Simulation summary

| Compound | Space group | System | lab value | Functional | Remark | Result |
|---|---|---|---|---|---|---|
| tetragonal TaCs3O4 | I-42m, #121 | (100) face, 9.2 Å thick | - | DFT (r2SCAN) | - | surface ionization energy 4.58 eV |
| I4/mmm TiAl3(001) on Fm-3m K2PtCl6(110) | - | - | - | r2SCAN+rVV10 | this method failed a lab check: work of separation | work of separation 1.47 J/m^2 |
| Zn4SeS3 | R3m | S on Se's site, in the growth that favours it most | - | r2SCAN with HSE06 band edges | - | formation energy with the Fermi level at midgap -0.09 eV |
| Ni7ZnAs2 | I4/mmm | - | - | DFT (r2SCAN) | metallic, and in good metals electrons carry most of the heat | B/G ratio 2.92; longitudinal elastic wave velocity (vl) 5.54 km s⁻¹; S-wave velocity VS 2.69 km s⁻¹; mean sound speed 3.02 km s⁻¹; Debye temperature 390 K; minimum lattice thermal conductivity 1.1 W/m·K |
| Mg8Pd2Ga | Cm | - | - | DFT (r2SCAN) | - | unscreened plasma energy of the conduction electrons 5.16 eV; lowest principal unscreened plasma frequency 4.36 eV; lowest-energy plasmon 11.90 eV; localized surface plasmon resonance quality factor −ε1/ε2 at 633 nm 0.87; absorptance averaged over the solar spectrum in the opaque limit 24 %; visible light transmittance of a 10 nm film 21 % |
| TmAcWO6 | P312 | Mg on Ac's site | - | r2SCAN with HSE06 band edges | - | ZPL energy for electron capture by the 0 charge state 3.55 eV; lattice reorganization energy λ (e⁻ capture, initial q = 0) 1.71 eV; avg. phonon energy (e⁻ capture at q = 0) 49 meV; lower limit on the Huang–Rhys factor for electron capture by a center of charge 0 34.9; classical barrier for electron capture by multiphonon emission at a center of charge 0 0.50 eV; PL band maximum ħω_max for radiative capture of a CBM electron in charge state 0 1.84 eV |
| hexagonal Ni5Y | P6/mmm, #191 | (0001) face | - | DFT (r2SCAN) | - | E_surf 2.22 J/m^2 |
| trigonal TlKTeO3 | P-3, #147 | - | - | DFT (r2SCAN) | - | electron effective mass m* 0.94 m_0 |
| hexagonal CoZrSb | P6_3mc, #186 | - | CoZrSb (half-Heusler, F-43m): Young's modulus = 207 GPa (polycrystal, PEM) | DFT (r2SCAN) | - | shear modulus μ 74 GPa; Young's modulus 188 GPa |
| V(110)/Sr-ended SrHfO3(101) interface | - | - | - | r2SCAN+rVV10 with HSE06 band edges | - | n-SBH 1.38 eV |
| monoclinic NiCu2F8 | P2_1/c, #14 | - | - | r2SCAN+U | - | absolute value of the nuclear quadrupole coupling constant of nickel 9.70 MHz; maximum nickel nuclear quadrupole resonance (NQR) frequency 4.89 MHz |
| orthorhombic RuLa2N3 | Immm, #71 | - | - | DFT (r2SCAN) | - | n(La 5d) per atom summed over filled states 1.4; occupied La 5d band centre relative to EF -2.61 eV; n(La 4f) per atom summed over filled states 0.2; occupied La 4f band centre relative to EF -1.81 eV; n(Ru 4d) per atom summed over filled states 6.3; occupied Ru 4d band centre relative to EF -3.11 eV |
| orthorhombic InPd4Ge | Pmc2_1, #26 | - | - | DFT (r2SCAN) | - | mass per unit volume 10.73 g/cc; E_hull (compound itself excluded from the hull) 17 meV per atom; energy of cohesion 4.31 eV atom⁻¹; D(EF) 0.23 per eV per atom |
| La2GaGe3 | Pmm2 | - | - | DFT (r2SCAN) | - | ρλ product along the least favorable axis 24.0 ×10⁻¹⁶ Ω m² |
| tetragonal InRb4SbBr12 | P4/mmm, #123 | - | - | r2SCAN+rVV10 | - | splitting of the top two valence bands 0.09 eV |
| monoclinic Al2Li2Se3S | C2, #5 | - | - | PBEsol0 | - | calculated electronic band gap 4.63 eV |
| orthorhombic AgCrSe2O6 | Pna2_1, #33 | - | - | r2SCAN+U | - | effective hole mass along the crystallographic c axis 2.7 m_0; hole effective mass along b 3.2 m_0 |
| triclinic Sn2Al2Au7 | P-1, #2 | Mössbauer hyperfine parameters of 119Sn | - | DFT (r2SCAN) | - | δ(Sn) relative to CaSnO3 or SnO2 2.53 mm/s; Mössbauer quadrupole splitting of tin -0.52 mm/s; electric field gradient (EFG) Vzz at tin nuclei 5.60 ×10²¹ V/m²; quadrupole asymmetry parameter for tin 0.87 |
| monoclinic CuTi4Si4 | C2/m, #12 | - | - | DFT (r2SCAN) | - | CIELAB lightness 75; a* (CIELAB colour) 0.00; b* coordinate in CIELAB colour space 5; chroma C* 5 |
| cubic MoF6 | Im-3m | - | - | r2SCAN+rVV10 | - | electron effective mass m* 21.00 m_0 |
| tetragonal SnCo2U2 | P4/mbm, #127 | - | - | DFT (r2SCAN) | - | average Bader volume per U atom 20.4 Å^3; average Bader volume per Co atom 15.1 Å^3; average Bader volume per Sn atom 22.5 Å^3 |
| tetragonal TiHf2Mg | P4/mmm, #123 | - | - | DFT (r2SCAN) | - | CIELAB lightness 82; a* (CIELAB colour) 0.00; b* coordinate in CIELAB colour space 2; chroma C* 2 |
| trigonal La2O3(0001)/hexagonal Sr3GaN3(0001) junction | - | - | - | r2SCAN+rVV10 | - | work of separation 1.00 J/m^2; shortest distance across the interface 2.23 angstrom; interface dipole potential step ΔV 0.93 eV |
| PbCdMn2F8 | Cmmm | - | - | r2SCAN+U | - | total magnetic moment per atom 0.00 μB per atom |